ZrPt6Sn (space group P4/mmm) by DFT (r2SCAN) → elastic constant (C11) 312 GPa, elastic constant (C12) 186 GPa, elastic constant (C13) 185 GPa, elastic constant (C33) 302 GPa, elastic constant (C44) 91.0 GPa, elastic constant (C66) 103 GPa
LaMgB3O7 (space group Cmme), calculated at 600 K by DFT (r2SCAN) → lattice thermal conductivity 5.5 W/(m K), isotopically pure lattice thermal conductivity 5.6 W/(m K), lattice thermal conductivity in 100 nm grains 4.8 W/(m K), lattice thermal diffusivity 1.5 mm²/s, isochoric heat capacity 3.78 MJ/(m³ K), heat capacity weighted anharmonic linewidth percent of frequency 2.4
BaYPuO6 (space group P-31c) by r2SCAN+U → site moments (Pu) 1.25 μB, site moments (O) -0.08 μB
HgCrPuO6 (space group P21/c) by hybrid DFT (HSE06) → calculated band gap 2.59 eV
Ca3NBr3 (space group P21/m) by hybrid DFT (HSE06) → calculated least direct gap 3.74 eV, calculated band gap with spin-orbit coupling 3.74 eV
AuPClF3 (space group Pnma) by r2SCAN+rVV10 → elastic constant (C11) 26.4 GPa, elastic constant (C12) 14.4 GPa, elastic constant (C13) 6.5 GPa, elastic constant (C22) 23.5 GPa, elastic constant (C23) 8.2 GPa, elastic constant (C33) 28.9 GPa
Na3U2TiN6 (space group C2/m) by hybrid DFT (HSE06) → calculated band gap 1.87 eV
BaPdPt (space group Imma) by DFT (r2SCAN) → states at Fermi level with spin-orbit coupling 0.26 per eV per atom
HfTaNi4Si4 (space group Cmmm), pressure: 15 GPa by DFT-PBEsol → lowest optical phonon at the zone centre (negative if imaginary) 102.0 cm⁻¹
Mg2ZrRh4Ge (space group P4/mmm) by DFT (r2SCAN) → bulk modulus 171 GPa
YCu2 (space group Imma), dilute Ta impurity by DFT (r2SCAN) (remark: it replaces Y) → heat of solution at saturation 1.62 eV, change of volume -11.6 Å³ per solute atom
Hf6NiPt (space group Pm-3) by DFT (r2SCAN) → lowest optical phonon at the zone centre (negative if imaginary) 69.03 cm⁻¹
Cs2NiIrO6 (space group P-3m1) by r2SCAN with spin–orbit coupling → magnetic anisotropy constant -15.1 MJ/m³, magnetic anisotropy energy -17 meV per magnetic atom
TaNb2In (space group P2/c), 2 + 2 superlattice by DFT (r2SCAN) → volume 19.6 Å³/atom
c-Zr3N4 (space group I-43d), interstitial Fe by r2SCAN, against HSE06's band edges → defect's donor level, below the conduction-band bottom 0.41 eV, defect's acceptor level, above the valence-band top 1.53 eV, defect's deepest level, from the nearer band edge 0.63 eV
CuBS2 (space group P21), +0.75% axial strain in the [001] direction by DFT-PBEsol → energy relative to the unstrained cell 0.380 meV/atom, uniaxial stress, positive in tension 1.128 GPa